DFT results

AgLuMg2 (space group F-43m)
functional: MS0
volume of the unit cell: 337.4 Å³
number of atoms in the cell: 16

Ga2SeS (space group R3m)
functional: LDA
volume of the unit cell (hexagonal axes, 12 atoms): 265.4 Å³

Cs2TeN2 (space group R-3m)
functional: AM05
volume of the unit cell (hexagonal axes, 15 atoms): 536.6 Å³

LaNaS2 (space group R-3m)
functional: GGA-PBE
volume of the unit cell (hexagonal axes): 311.7 Å³
number of formula units Z: 3
volume per atom: 25.98 Å³

C15H15N5O3Zn (space group P-1)
functional: r2SCAN+rVV10
volume of the unit cell (Z = 2): 768.3 Å³

Mo2FeAgO8 (space group C2/c)
functional: r2SCAN+rVV10
volume of the unit cell: 680.6 Å³
number of atoms in the cell: 48
volume per atom: 14.18 Å³

Tl2C2O5 (space group C2/c)
functional: r2SCAN+rVV10
volume of the unit cell (36 atoms): 539.6 Å³
volume per atom: 14.99 Å³

ZrSn3O8 (space group P-4m2)
functional: PET-OMat-S (machine-learned potential)
volume of the unit cell (12 atoms): 172.2 Å³